DFT results

Formula & Symmetry & Case & Theory & Remark & Result \\
\hline
TmGdLi₂F₈ & I4̄, #82 & - & r²SCAN shifted to the HSE06 gap & 4f levels left out & onset of direct absorption at 1 per μm 10.16 eV; computed onset above band gap 0.07 eV; onset of direct absorption at 10 per μm 11.70 eV; direct absorption at 589 nm 0.00 per μm; efficiency of an ideal solar cell 0.5 μm thick by direct absorption 0.0 % \\
CdI2-type TiCl2 & P-3m1 & - & BEEF-vdW & in its own antiferromagnetic order & net moment 0.00 μB/atom \\
Be₂CaAs₂ & P3̄m1, #164 & - & r2SCAN & - & density 3.92 g/cm³; energy above competing phases -105 meV/atom; cohesive energy 3.84 eV/atom \\
Sr₀.₆₆₇Ca₀.₃₃₃Ta₂O₆ & Pnma, #62 & random substitutional alloy & HSE06 & - & gaps to the conduction edge at other points (near k = (0, 0.25, 0)) 5.22 eV \\
bismuth magnesium titanate (Bi₂MgTiO₆) & R3, #146 & - & r2SCAN & - & highest phonon frequency 711 cm-1; highest longitudinal phonon frequency at gamma 711 cm-1; mean phonon frequency 318 cm-1; Debye temperature of the mean phonon frequency 609 K; widest phonon gap 27 cm-1; zero point energy 59.1 meV/atom \\
magnesium gallium selenide (MgGa₂Se₄) & P4̄2m, #111 & - & LDA & - & volume 24.1 Å³/atom \\
Ca5Ge2N6 & C2/c & holes & HSE06 + SOC & - & Seebeck coefficient at 300 K (doping 1e+18 per cm³) 613 μV/K; Seebeck coefficient at 300 K (doping 1e+19 per cm³) 415 μV/K; Seebeck coefficient at 300 K (doping 1e+20 per cm³) 221 μV/K; Seebeck coefficient at 300 K (doping 1e+21 per cm³) 64 μV/K \\
thallium(I) perchlorate (TlClO₄) & Pnma, #62 & - & r²SCAN + SOC & - & valence spin splitting 0.00 meV; valence spin splitting coefficient α 0.00 eV Å; conduction spin splitting 0.00 meV; conduction spin splitting coefficient α 0.00 eV Å \\
ordered In₀.₅Ga₀.₂₅Al₀.₂₅As & Pc, #7 & - & HSE06 & - & computed band gap 1.20 eV \\
PtS2 & R-3m & at 300 K & r²SCAN+rVV10 & - & median speed (heat carriers along the worst direction) 0.87 km/s; median lifetime (heat carriers along the worst direction) 66 ps \\
YbGa2 & P6/mmm & - & r2SCAN & - & unscreened plasma energy of free electrons 4.98 eV; least unscreened plasma energy over polarisations 4.38 eV; lowest plasmon 13.51 eV; sunlight absorbed by an opaque piece 38 %; daylight through a 10 nm film 20 %; width of hyperbolic range 0.00 eV \\
PrRb₂Cl₅ & Pnma, #62 & for T = 300 K & r²SCAN+rVV10 & - & lattice thermal conductivity (a) 0.57 W/(m K); lattice thermal conductivity (b) 0.96 W/(m K); lattice thermal conductivity (c) 0.61 W/(m K) \\
BeCd2Te3 & P3m1 & - & evGW0@r²SCAN & - & computed smallest direct gap 2.166 eV \\
Co₃AsP & P2₁/m, #11 & - & r²SCAN+rVV10 & - & largest atomic moment 1.16 μB; magnetisation 0.00 T; size of the spin polarisation at Fermi level 0.00 %; lead of parallel spins over the best other order -8 meV per magnetic atom \\
Hf₇Si & C2/m, #12 & - & r2SCAN & - & computed band gap 0.00 eV \\
Cu₇PSe₆ & Pna2₁, #33 & - & HSE06 & - & computed least direct gap 0.75 eV; computed band gap with spin-orbit coupling 0.72 eV; computed least direct gap with spin-orbit coupling 0.72 eV \\